Computed values

DFT-r2SCAN gives Si₄Y₅ (No. 14) a magnetic moment of 0.41 μB per formula unit. HSE06+D3 predicts that BeTe₂Zn (No. 122) has a magnetic moment of 0.00 μB per formula unit. DFT-PBEsol predicts that Bi₃O₉ScV₂ (No. 12) (remark: another spin order may be lower) has a magnetic moment of 1.28 μB per formula unit. DFT-r2SCAN predicts that Sc₆SiTe₅ (No. 12) has a magnetic moment of 0.98 μB per formula unit. DFT-r2SCAN predicts that Ag₂GeHfO₅ (No. 2) has a magnetic moment of 0.00 μB per formula unit. DFT-r2SCAN predicts that CoFe₂Pt (No. 139) has a magnetic moment of 8.4 μB per formula unit. DFT (LDA) predicts that AlB₂Mn₂ MAB phase (No. 65) (remark: other calculations of this phase find no net moment) has a magnetic moment of 0.53 μB per formula unit. r2SCAN+rVV10 gives Ge₂Sb₂Se₅ (No. 164) a magnetic moment of 0.00 μB per formula unit.